| Formula | Space group | System | Method | Remark | Result |
|---|---|---|---|---|---|
| tetragonal palladium silicide PdSi<sub>2</sub> | #139 | - | PET-MAD-S 1.6 (machine-learned potential) | doubtful: it relaxed to a cell whose proportions differ from the given one's by over 8% | atomic volume 14.3 A^3/atom |
| cubic MnNi<sub>6</sub>Al intermetallic | #225 | - | DFT-r2SCAN | - | atomic volume 11.1 A^3/atom |
| Lu5Ge3O | I4/mcm | - | DFT-r2SCAN | - | density of states at the Fermi energy 0.42 per eV per atom |
| CuFeSb | R3m | (11-20) surface, 6.1 Å film | DFT-r2SCAN | - | computed electronic band gap 0.00 eV |